First-principles data

According to the study of adsorption in HSE06 (starting from r²SCAN's structures), the (11-20) surface of Ti3NbAl2 (space group P-3m1) has a HSE06 adsorption energy of Cl of -2.642 eV.